Simulation summary

We ran MACE-MPA-0+D3(BJ) (machine-learned potential) on a sheet of SnSSe in P21/m (1 layer) and found that its cleavage energy is 0.37 J/m2.
When a two-dimensional crystal of 6H-cadmium diiodide in P-3m1 (4 layers thick) is calculated with vdW-DF, the cleavage energy is 0.20 J/m2.
When a sheet of TaSe2 in P63/mmc (2 layers) is calculated with PBE+D3(BJ), the cleavage energy is 0.57 J/m2.
We ran r2SCAN+D3(BJ) on a two-dimensional crystal of SnNbS3Se in Cm (2 layers thick) and found that its cleavage energy is 0.34 J/m2.
When a two-dimensional crystal of Ta4SeS in P4mm (1 monolayer) is calculated with PBE+D3(BJ), the cleavage energy is 1.12 J/m2.
When a sheet of NbSe2 in P63/mmc (1 layer) is calculated with optB88-vdW, the cleavage energy is 0.46 J/m2.
When a two-dimensional crystal of α-germanium(II) sulfide (1 monolayer) is calculated with rVV10 (remark: doubtful: the k-mesh, or the interpolation on it, may be too coarse), the cleavage energy is 0.52 J/m2.
When a two-dimensional crystal of C (carbon) in R-3m (1 monolayer) is calculated with LDA, the cleavage energy is 0.12 J/m2.
When a two-dimensional crystal of GaTe (gallium monotelluride) in R3m (1 monolayer) is calculated with PBE+D3(BJ), the cleavage energy is 0.31 J/m2.
When a two-dimensional crystal of SnGeBi4Te8 in Cm (2 layers thick) is calculated with SevenNet-l3i5+D3(BJ) (machine-learned potential), the cleavage energy is 0.48 J/m2.
When a sheet of r-BN in R3m (2 layers) is calculated with vdW-DF-cx, the cleavage energy is 0.56 J/m2.
We ran r2SCAN+D3(BJ) on a two-dimensional crystal of SiH in P-3m1 (5 layers thick) and found that its cleavage energy is 0.18 J/m2.
We ran PET-OMAD-S+D3(BJ) (machine-learned potential) on a sheet of GaS in R3m (4 layers) and found that its cleavage energy is 0.47 J/m2.
When a two-dimensional crystal of Ga2SeS in R3m (2 layers thick) is calculated with MACE-MPA-0+D3(BJ) (machine-learned potential), the cleavage energy is 0.31 J/m2.
When a two-dimensional crystal of Fe2AsCl in P4mm (3 layers thick) is calculated with rev-vdW-DF2, the cleavage energy is 0.37 J/m2.
When a two-dimensional crystal of HfTe2 (hafnium(IV) telluride) in P-3m1 (4 layers thick) is calculated with LDA, the cleavage energy is 0.33 J/m2.
When a two-dimensional crystal of WSSe in R3m (2 layers thick) is calculated with LDA, the cleavage energy is 0.24 J/m2.
We ran PBE+D3(BJ) on a two-dimensional crystal of Sb2Se3 (antimony(III) selenide) in Pnma (4 layers thick) and found that its cleavage energy is 0.55 J/m2.
When a two-dimensional crystal of MoWS4 in C2/m (2 layers thick) is calculated with PET-OMAD-S+D3(BJ) (machine-learned potential), the cleavage energy is 0.94 J/m2.
When a two-dimensional crystal of epsilon-indium(II) selenide (3 layers thick) is calculated with PET-OMAD-S+D3(BJ) (machine-learned potential), the cleavage energy is 0.51 J/m2.
When a two-dimensional crystal of SnPbI6 in R3 (1 monolayer) is calculated with PBE+D3(BJ), the cleavage energy is 0.22 J/m2.
We ran r2SCAN+D3(BJ) on a two-dimensional crystal of Bi2Sb4Se6Te3 in C2/m (1 monolayer) and found that its cleavage energy is 0.32 J/m2.
When a sheet of AgBiPCl in R3m (2 layers) is calculated with PET-MAD-S 1.6+D3(BJ) (machine-learned potential), the cleavage energy is 0.93 J/m2.
We ran PBE+D3(BJ) on a sheet of Hf2PS2Cl in Pm (2 layers) and found that its cleavage energy is 0.41 J/m2.
When a sheet of PTeAsSe2 in Cm (1 layer) is calculated with PBE+D3(BJ), the cleavage energy is 0.51 J/m2.
We ran SevenNet-l3i5+D3(BJ) (machine-learned potential) on a two-dimensional crystal of BiInPCl in R3m (3 layers thick) and found that its cleavage energy is 0.60 J/m2.
When a sheet of Ga4Se3S in Cm (2 layers) is calculated with r2SCAN+D3(BJ), the cleavage energy is 0.27 J/m2.
We ran PBE+D3(BJ) on a two-dimensional crystal of rhombohedral molybdenum(IV) sulfide (1 monolayer) and found that its cleavage energy is 0.53 J/m2.
When a two-dimensional crystal of orthorhombic argentic fluoride (2 layers thick) is calculated with r2SCAN+D3(BJ), the cleavage energy is 0.70 J/m2.
When a two-dimensional crystal of Sb4SSe2Te3 in Cm (2 layers thick) is calculated with PET-OMat-S+D3(BJ) (machine-learned potential), the cleavage energy is 0.43 J/m2.
We ran rev-vdW-DF2 on a two-dimensional crystal of GeC (germanium carbide) in Imm2 (1 monolayer) (remark: doubtful) and found that its cleavage energy is 0.23 J/m2.
When a two-dimensional crystal of 1T-platinum(IV) selenide (4 layers thick) is calculated with PBE+D3(BJ), the cleavage energy is 0.74 J/m2.